1. PtSeTe on Mo0.25W0.75S2: r²SCAN+rVV10 E_bind 15.9 meV/Å^2, interlayer distance d 3.62 Å, interface dipole barrier -0.0891 eV
2. NiAs2O4 (P4_2/mbc, No. 135): r²SCAN+U modulus of elasticity in shear 30.7 GPa, E-modulus 80.6 GPa, Poisson ratio 0.31, crystallographic density Dx 4.70 g/cc, bulk modulus of elasticity 71.7 GPa, universal anisotropy 3.5
3. P6_3/mmc InSe(0001) on a C2/c SrSiO3(11-1) substrate, lattice match 2: r²SCAN+rVV10 with HSE06 band edges valence band offset Ev(InSe) − Ev(SrSiO3) 2.90 eV, conduction band offset Ec(InSe) − Ec(SrSiO3) -2.44 eV
4. full-Heusler AlFeCo2: DFT (PBEsol) bulk modulus B 210 GPa